DFT results

| compound | space group | functional | correlation part of the cohesive energy [eV atom⁻¹] |
|---|---|---|---|
| wulfenite (PbMoO4) | I41/a | derived from AFQMC on cohesion (with the RPA's size correction) | 3.12 |